Q: What does r2SCAN give for Ca2TiO(PO4)2 in Cc (remark: signs depend on the cell's orientation)?
A: The Pockels coefficient (r23) is -5.71 pm/V, the Pockels coefficient (r21) is -3.38 pm/V, the Pockels coefficient (r42) is -1.52 pm/V and the Pockels coefficient (r62) is -1.11 pm/V.

Q: What does HSE06 give for a random solid solution of In5.25Ga1.75Te10 in R32?
A: The gaps to the conduction edge at other points (zone-boundary point k = (0.5, 0, 0.5)) is 1.78 eV and the gaps to the conduction edge at other points (near k = (0, 0.6, 0.48)) is 1.84 eV.

Q: What does r2SCAN give for CsTbP4O12 in P21?
A: The formation energy is -2.7 eV per atom.

Task: estimate the r2SCAN result for FeCoAl3 in C2/m.
Answer: largest atomic moment 0.58 μB, magnetisation 0.03 T, size of the spin polarisation at Fermi level 28 % and lead of parallel spins over the best other order -77.9 meV per magnetic atom

Q: What does r2SCAN give for Ga2SSe2 in I41md?
A: The lowest optical phonon at the zone centre (negative if imaginary) is 57.43 cm⁻¹, the mean lattice thermal conductivity at 300 K is 3.567 W/(m K), the lattice thermal conductivity across the c axis at 300 K is 3.777 W/(m K), the lattice thermal conductivity along the c axis at 300 K is 3.147 W/(m K) and the mean lattice thermal conductivity at 300 K with a single isotope of each element is 3.602 W/(m K).

Task: estimate the r²SCAN+SOC result for electrons in LaInS3 in Pnma.
Answer: Seebeck coefficient at 600 K (doping 1e+18 per cm³) -588 μV/K, Seebeck coefficient at 600 K (doping 1e+19 per cm³) -391 μV/K, Seebeck coefficient at 600 K (doping 1e+20 per cm³) -201 μV/K and Seebeck coefficient at 600 K (doping 1e+21 per cm³) -42 μV/K

Task: estimate the r²SCAN+rVV10 result for CuTi2Te4 in Fd-3m.
Answer: bulk modulus 66 GPa

Q: What does r2SCAN give for Ba2Au3InAl4 in P-4m2?
A: The bulk modulus is 69 GPa.

Q: What does HSEsol give for Cd31TeSe24S8 in Cm?
A: The formation energy is -0.7 eV per atom.

Q: What does r²SCAN+rVV10 give for Rh3Te8 in R-3?
A: The bulk modulus is 72 GPa.

Q: What does r2SCAN give for PdAu2In6 in Immm?
A: The formation energy is -0.4 eV per atom.

Task: estimate the r2SCAN result for NiNb4Se8 in P63/mmc.
Answer: states at the Fermi level per eV per atom of its element (Ni 3d) 0.35, states at the Fermi level per eV per atom of its element (Nb 4d) 0.69 and states at the Fermi level per eV per atom of its element (Se 4p) 0.11